Computed values

At the r²SCAN level, the (111) surface plane of FeNi2Pt (P4/mmm, #123) shows a surface energy of 2.04 J/m².
According to SevenNet-0 (machine-learned potential), Tl2Ni3Se4 (Fmmm, #69) (remark: doubtful: it relaxed to a cell whose proportions differ from the given one's by over 8%; without LO-TO splitting) has a highest zone-center phonon frequency of 269 cm⁻¹.
According to r2SCAN shifted to the HSE06 gap, SrCu2SiS4 (I-42m, #121) has a theoretical onset above band gap of 0.69 eV, an onset of direct absorption at 10 per μm of 3.67 eV, a direct absorption at 589 nm of 0.00 per μm and an efficiency of an ideal solar cell 0.5 μm thick by direct absorption of 2.5 %.
At the HSE level, interstitial H in BiInS3 (P21/m) shows a transition level above valence band (+1/-1) of 1.73 eV and a transition level below conduction band (+1/-1) of 0.24 eV.